Simulation summary

HSE06 run on hexagonal Pb3FeCa5 [P63/mcm] finished: theoretical band gap = 0.00 eV
HSE06 run on YTiNbO6 [P21/c] finished: theoretical band gap = 4.95 eV
r²SCAN+U run on V2SiO4 [Imma] finished: theoretical band gap = 2.09 eV
DD-r²SCANH with spin-orbit coupling run on Al2WO6 [Pbcn] finished: theoretical band gap = 4.77 eV
HSE06 run on monoclinic NiAgCl4 [P2/m] finished: theoretical band gap = 0.93 eV
PBEsol run on orthorhombic MoTi2TaP4 [Pmm2] finished: theoretical band gap = 0.00 eV
r2SCAN run on RbNbO3 [R3m] finished: theoretical band gap = 3.05 eV
EV93 run on Rb2Se [Fdd2] finished: theoretical band gap = 2.37 eV
HSE06 run on Mg3Ga3Si2TaO14 [P321] finished: theoretical band gap = 5.41 eV
HSE06 run on monoclinic Pu2PaTl3S6 [C2/m] finished: theoretical band gap = 0.85 eV
GW (G0W0@r²SCAN) run on cubic lithium bismuthide finished: theoretical band gap = 1.19 eV; vs experiment: band gap = 0.7 eV (thermal gap)
rSCAN run on 2H-cuprous aluminate [P63/mmc] finished: theoretical band gap = 2.26 eV
HSE06 run on TiPt7 [I4/mmm], (100) surface, 5.8 Å film finished: theoretical band gap = 0.00 eV
HSE12 run on CsKBr2 [R-3m], at 2 GPa finished: theoretical band gap = 6.09 eV
HSE06 run on triclinic AuSeO3 [P-1] finished: theoretical band gap = 1.33 eV
HSE06 run on InVO4 [I41/a], +3% shear strain between [100] and [001] finished: theoretical band gap = 3.20 eV